Calculated properties

With r2SCAN, we obtain for Ni3W on an a-ZrO2 substrate (remark: a learned potential made the glass; this method failed a lab check: effective work function on HfO₂) an eWF of 4.337 eV. Calculations on C16H15N3O6 [P1] with r²SCAN+rVV10 yield an electron effective mass m* of 11.00 m₀. Calculations on Gd3N2S [P-3m1] with r2SCAN yield a minimum gadolinium–nitrogen bond distance d_min of 2.44 angstrom and a minimum gadolinium–sulfur bond distance d_min of 2.81 angstrom. With HSE06 with spin–orbit coupling, we obtain for OsTe2 [Pnnm] an intrinsic a-axis conductivity per unit relaxation time (σa/τ) at T = 600 K of 0.00020 ×10¹⁸ per Ω m s, an intrinsic a-axis conductivity per unit relaxation time (σa/τ) at T = 900 K of 0.012 ×10¹⁸ per Ω m s, an undoped electrical conductivity over relaxation time along the b axis at 600 K of 0.00012 ×10¹⁸ per Ω m s, an undoped electrical conductivity over relaxation time along the b axis at 900 K of 0.0071 ×10¹⁸ per Ω m s, a σc/τ (undoped, 600 K) of 0.00018 ×10¹⁸ per Ω m s and a σc/τ (undoped, 900 K) of 0.011 ×10¹⁸ per Ω m s. With revTPSS, we obtain for A15 V3Ge [Pm-3n] a polycrystalline shear modulus G of 57.8 GPa, a polycrystalline Young's modulus E of 158 GPa, an orientation-averaged Poisson's ratio of 0.370, a C11 of 281 GPa, a C12 of 164 GPa and a C13 of 164 GPa. When it is measured, the C11 is 297 GPa and the C12 is 108.2 GPa (A15, single crystal, 298 K). Calculations on CoCr3 [Pm-3n] ([001] axis strained uniaxially by +0.8%) with PBEsol yield a total magnetic moment per atom of 0.34 μB per atom. Calculations on HfK5O3N [Pbca] with r²SCAN+rVV10 yield a computed Eg^dir of 1.69 eV. With r2SCAN, we obtain for Nb5Cr4Fe [P4/mmm] a Nb 4d PDOS at EF (states/eV/Nb atom) of 0.44, a Cr 3d PDOS at EF (states/eV/Cr atom) of 0.86 and a Fe 3d PDOS at EF (states/eV/Fe atom) of 0.37.